| formula | symmetry | theory | result |
|---|---|---|---|
| BaFeB | P4/nmm | r²SCAN+rVV10 | nearest neighbours (Fe–B) 1.99 Å; nearest neighbours (Ba–Fe) 3.30 Å |
| ordered LiSn0.5Si0.5S2 | Cm | DFT-r2SCAN | nearest neighbours (Si–S) 2.12 Å; nearest neighbours (Li–S) 2.46 Å; nearest neighbours (Sn–S) 2.66 Å |
| Mn2HfS4 | P4_122 | DFT-r2SCAN | nearest neighbours (Mn–S) 2.38 Å; nearest neighbours (Hf–S) 2.49 Å |
| ordered Mg0.5Cd0.5Se0.5S0.5 | P3m1 | r²SCAN+rVV10 | nearest neighbours (Mg–S) 2.49 Å; nearest neighbours (Cd–S) 2.54 Å; nearest neighbours (Mg–Se) 2.57 Å |
| Y4PdAg2Al | R-3m | DFT-r2SCAN | nearest neighbours (Y–Pd) 3.00 Å; nearest neighbours (Y–Ag) 3.03 Å; nearest neighbours (Y–Al) 3.15 Å |
| Y2TaMnSi2 | P-4m2 | DFT-r2SCAN | nearest neighbours (Mn–Si) 2.63 Å; nearest neighbours (Ta–Si) 2.63 Å; nearest neighbours (Y–Si) 2.95 Å |
| ordered Cs0.5Na0.5BaCl3 | R3 | r²SCAN+rVV10 | nearest neighbours (Na–Cl) 2.88 Å; nearest neighbours (Ba–Cl) 3.00 Å; nearest neighbours (Cs–Cl) 3.32 Å |
| RbNaInI3 | P2_1/m | r²SCAN+rVV10 | nearest neighbours (In–I) 2.97 Å; nearest neighbours (Na–I) 3.07 Å; nearest neighbours (Rb–I) 3.60 Å |
| Li2NdGdF8 | I-4 | DFT-r2SCAN | nearest neighbours (Li–F) 1.89 Å; nearest neighbours (Gd–F) 2.29 Å; nearest neighbours (Nd–F) 2.34 Å |
| K2N3 | Fdd2 | r²SCAN+rVV10 | nearest neighbours (N–N) 1.18 Å; nearest neighbours (K–N) 2.80 Å |
| C16H20CuMo6N6O22 | P-1 | r²SCAN+rVV10 | nearest neighbours (O–H) 0.97 Å; nearest neighbours (N–H) 1.02 Å; nearest neighbours (C–H) 1.08 Å; nearest neighbours (C–N) 1.34 Å; nearest neighbours (C–C) 1.37 Å; nearest neighbours (Mo–O) 1.70 Å |
| C7H6BNO3 | P2_1/c | r²SCAN+rVV10 | nearest neighbours (C–C) 1.39 Å |